Calculated properties

We ran HSE06 on LiICl2 in R-3m, rhombohedral and found that its computed direct gap Eg^dir is 1.85 eV. When BeNa2Si5O12 in C2, monoclinic is calculated with r2SCAN, the computed direct gap Eg^dir is 6.19 eV.